{"formula": "Ca3Al2Si3O12", "sg": "Ia-3d", "xc": "HSEsol", "volume of the unit cell [Å³]": 1627, "number of atoms in the cell": 160, "volume per atom [Å³]": 10.17}
{"formula": "Zr2FeCo3", "sg": "R-3m", "xc": "revTPSS", "volume of the unit cell (hexagonal axes) [Å³]": 242.6, "number of atoms in the cell": 18}